Simulation summary

| formula | symmetry | functional | result |
|---|---|---|---|
| Rb4TeSe | P4/mmm | r2SCAN+rVV10 | unit-cell volume (6 atoms) 278.5 Å³; volume per atom 46.41 Å³ |
| tetragonal Dy5AuTl4 | P4/mmm | r²SCAN | volume of the conventional unit cell 258.8 Å³; number of formula units Z 1 |
| trigonal SrSn2Bi2 | P-3m1 | r²SCAN | unit-cell volume (5 atoms) 184.6 Å³ |
| hexagonal Fe6AlGaSi4 | P6/mmm | PBEsol | cell volume V (12 atoms) 156.5 Å³; volume per atom 13.04 Å³ |
| trigonal Ge2In2O5 | P-3m1 | r2SCAN+rVV10 | cell volume V (9 atoms) 119.5 Å³ |
| YZrSe2 | R-3m | PBEsol | conventional cell volume (hexagonal axes) 255.7 Å³; number of formula units Z 3 |
| BaCo3O6 | R-3 | r2SCAN+U | unit cell volume (hexagonal axes, 30 atoms) 384.0 Å³ |
| triclinic Li2BaIrCl8 | P-1 | r2SCAN+rVV10 | cell volume V (12 atoms) 288.2 Å³; volume per atom 24.02 Å³ |
| fcc Hf | - | r²SCAN | conventional cell volume 90.31 Å³; number of atoms in the cell 4 |
| orthorhombic InGaPAs | Pmm2 | MACE-MPA-0 (machine-learned potential) | cell volume V 100.5 Å³; number of formula units Z 1 |
| Au7Ni2In2 | C2/m | r²SCAN | unit cell volume 400.3 Å³; number of atoms in the cell 22 |
| SrNdCrRuO6 | P21 | r²SCAN | unit cell volume 235.8 Å³; number of formula units Z 2; volume per atom 11.79 Å³ |
| orthorhombic Cs2CrO3 | Cmce | PBE+U | volume of the unit cell (Z = 8) 1104 Å³ |
| Cu2Zn2O3 | P42/nmc | r²SCAN | unit cell volume 740.3 Å³; number of atoms in the cell 56; volume per atom 13.22 Å³ |
| SrPb5Se6 | C2/m | r2SCAN0 | cell volume V (24 atoms) 707.9 Å³ |
| triclinic CaGe2Bi2 | P-1 | r²SCAN | cell volume V (Z = 2) 292.8 Å³ |
| rhombohedral Sr2Ag16In | R3m | r²SCAN | unit-cell volume (hexagonal axes) 1156 Å³; number of formula units Z 3 |
| orthorhombic Fe5Al2Si | Fmmm | PET-OMat-S (machine-learned potential) | volume of the conventional unit cell 357.1 Å³; number of formula units Z 4 |
| monoclinic Sn4Ge4SSe5Te2 | Pm | optB88-vdW | conventional cell volume 458.0 Å³; number of formula units Z 1 |
| hexagonal RhB | P6_3/mmc | WC | unit cell volume (Z = 2) 40.11 Å³ |
| monoclinic Cr2Ti3O8 | C2/m | PBEsol | cell volume 262.7 Å³; number of atoms in the cell 26; volume per atom 10.10 Å³ |
| orthorhombic LaFeO3 | Pnma | HSE06+D3 | cell volume V 236.8 Å³; number of atoms in the cell 20 |
| triclinic Ti4GeSi7 | P-1 | r²SCAN | volume of the conventional unit cell (24 atoms) 345.8 Å³ |
| Cu2ZnGeTe4 | I-4 | HSE06 | unit cell volume (16 atoms) 440.5 Å³ |